{"formula": "Pt-Ag-Au compound PtAgAu3", "sg": "C2/c", "xc": "DFT-r2SCAN", "calculated energy gap including spin-orbit interaction [eV]": 0.00}
{"formula": "Ac3Ni2ScO9", "sg": "P-3m1", "xc": "r2SCAN+U", "calculated energy gap including spin-orbit interaction [eV]": 0.00}
{"formula": "Ge1 Sc3 Te2", "sg": "Fddd", "xc": "DFT-HSE06", "calculated energy gap including spin-orbit interaction [eV]": 0.00}
{"formula": "Dy-Pt-In compound DyPt2In", "sg": "P63/mmc", "xc": "DFT-r2SCAN", "remark": "4f levels left out", "calculated energy gap including spin-orbit interaction [eV]": 0.00}
{"formula": "Ba-Ir compound Ba5Ir2", "sg": "C2/c", "xc": "DFT-r2SCAN", "calculated energy gap including spin-orbit interaction [eV]": 0.00}
{"formula": "Cs2HgP2S6", "sg": "R-3m", "xc": "DFT-HSE06", "calculated energy gap including spin-orbit interaction [eV]": 0.00}
{"formula": "NaTl3Mn2Br9 (sodium thallium manganese bromide)", "sg": "P-3m1", "xc": "r2SCAN+U+rVV10", "calculated energy gap including spin-orbit interaction [eV]": 0.00}
{"formula": "Br1 Se2 U1", "sg": "Cmcm", "xc": "r2SCAN+rVV10", "calculated energy gap including spin-orbit interaction [eV]": 0.00}
{"formula": "Se4 Sn4 Te1", "sg": "I4/m", "xc": "DFT-HSE06", "calculated energy gap including spin-orbit interaction [eV]": 0.00}
{"formula": "BiMgTiO5 (bismuth magnesium titanium oxide)", "sg": "P21/c", "xc": "DFT-r2SCAN", "calculated energy gap including spin-orbit interaction [eV]": 0.00}
{"formula": "Ca4Au2N (calcium gold nitride)", "sg": "I4/mmm", "xc": "DFT-r2SCAN", "calculated energy gap including spin-orbit interaction [eV]": 0.00}
{"formula": "Mg-Ti-Ta compound MgTiTa", "sg": "P4/nmm", "xc": "DFT-r2SCAN", "calculated energy gap including spin-orbit interaction [eV]": 0.00}
{"formula": "Zr-Mn-Ir compound Zr3MnIr2", "sg": "P4/mmm", "xc": "DFT-r2SCAN", "calculated energy gap including spin-orbit interaction [eV]": 0.00}
{"formula": "Ti6VSb2", "sg": "P-62m", "xc": "DFT-r2SCAN", "calculated energy gap including spin-orbit interaction [eV]": 0.00}
{"formula": "La2MnIr4P3 (lanthanum manganese iridium phosphide)", "sg": "P-4m2", "xc": "DFT-r2SCAN", "calculated energy gap including spin-orbit interaction [eV]": 0.00}
{"formula": "Ge2 S1 Sc6 Te3", "sg": "C2/m", "xc": "DFT-HSE06", "calculated energy gap including spin-orbit interaction [eV]": 0.00}
{"formula": "ZnGeP1.786As0.214", "sg": "I-42d", "case": "statistically disordered mixed crystal", "xc": "DFT-HSE06", "calculated energy gap including spin-orbit interaction [eV]": 1.82, "calculated minimum direct energy gap [eV]": 1.99, "calculated bowing constant of the band gap [eV]": 0.19}
{"formula": "BaSr2In2Sb4", "sg": "C2/m", "xc": "DFT-HSE06", "calculated energy gap including spin-orbit interaction [eV]": 0.00}
{"formula": "HfCoCuGa", "sg": "F-43m", "xc": "DFT-r2SCAN", "calculated energy gap including spin-orbit interaction [eV]": 0.00}
{"formula": "Mo3FePtN (molybdenum iron platinum nitride)", "sg": "P213", "xc": "DFT-r2SCAN", "calculated energy gap including spin-orbit interaction [eV]": 0.00}
{"formula": "In1 S1 Te1", "sg": "Cmcm", "xc": "DFT-HSE06", "calculated energy gap including spin-orbit interaction [eV]": 0.00}
{"formula": "Ca-Pd-Hg compound Ca2Pd2Hg", "sg": "Immm", "xc": "DFT-r2SCAN", "calculated energy gap including spin-orbit interaction [eV]": 0.00}
{"formula": "DyIr3B2 (dysprosium iridium boride)", "sg": "P6/mmm", "xc": "DFT-r2SCAN", "remark": "4f levels left out", "calculated energy gap including spin-orbit interaction [eV]": 0.00}
{"formula": "Ge2 Hf9 O32 Zr5", "sg": "P-42m", "xc": "DFT-r2SCAN", "calculated energy gap including spin-orbit interaction [eV]": 4.73}